Simulation summary

- C4GeS2SiTi8 (space group Imm2): r²SCAN volume of the unit cell 410.5 Å³, number of atoms in the cell 32
- AgGa3Y2Zn4 (space group P-4m2): PBEsol volume of the unit cell 178.2 Å³, number of atoms in the cell 10
- In2AlN3 (space group P3m1): PBEsol+D3(BJ) volume of the unit cell (Z = 1) 80.52 Å³
- K3SSe2 (space group P-62m): r²SCAN+rVV10 volume of the unit cell (12 atoms) 388.8 Å³
- Cu7In (space group Fm-3m): mBEEF volume of the unit cell (Z = 4) 403.3 Å³, volume per atom 12.60 Å³
- CoSiTa (space group Pnma): PET-OMat-S (machine-learned potential) volume of the unit cell (12 atoms) 159.9 Å³, volume per atom 13.32 Å³
- MoNb2N3 (space group C2/m): SevenNet-l3i5 (machine-learned potential) (remark: doubtful: it relaxed to a cell whose proportions differ from the given one's by over 8%) volume of the unit cell (Z = 4) 262.1 Å³
- Al3GaO12Y4 (space group P-1): PBEsol volume of the unit cell (20 atoms) 206.8 Å³, volume per atom 10.34 Å³
- InAlBi2 (space group Amm2): PBEsol volume of the unit cell 217.7 Å³, number of formula units Z 2
- Ga3Ge2 (space group R-3m): PBEsol volume of the unit cell (hexagonal axes, Z = 3) 284.1 Å³
- AgKSe2 (space group Pmmm): r²SCAN+rVV10 volume of the unit cell (Z = 1) 113.8 Å³
- Ti3Ru3AlBi (space group I-4m2): r²SCAN volume of the unit cell 580.2 Å³, number of formula units Z 4
- N2Sc2Zr (space group R-3m): r²SCAN+rVV10 volume of the unit cell (hexagonal axes) 215.2 Å³, number of atoms in the cell 15
- Co7Cu2Y3 (space group R-3m): HSE06 (remark: doubtful) volume of the unit cell (hexagonal axes, 36 atoms) 582.2 Å³, volume per atom 16.17 Å³
- epsilon-Fe2N-type CW2: PBEsol volume of the unit cell (9 atoms) 111.3 Å³
- Pd3ScZn2 (space group P4/mmm): PBEsol volume of the unit cell (Z = 1) 89.46 Å³
- CPd3 (space group P6322): vdW-DF2 volume of the unit cell (8 atoms) 117.3 Å³, volume per atom 14.66 Å³
- NiPZr (space group P-62m): SevenNet-l3i5 (machine-learned potential) volume of the unit cell (9 atoms) 130.2 Å³
- CaHf4O9 (space group C2/m): r²SCAN volume of the unit cell 683.8 Å³, number of atoms in the cell 56
- AlSb (space group Cmcm): r²SCAN (remark: doubtful: it relaxed to a cell whose proportions differ from the given one's by over 8%) volume of the unit cell 199.6 Å³, number of formula units Z 4
- Ge3Sb4 (space group P63/m): PBEsol volume of the unit cell (14 atoms) 455.9 Å³
- rock-salt ScSe (space group Fm-3m): MACE-MPA-0 (machine-learned potential) volume of the unit cell (Z = 4) 162.7 Å³
- Ba2LaNb5O15 (space group P4/mbm): r²SCAN volume of the unit cell (46 atoms) 631.6 Å³, volume per atom 13.73 Å³
- CdF6Pb2 (space group P31c): r²SCAN volume of the unit cell 269.3 Å³, number of atoms in the cell 18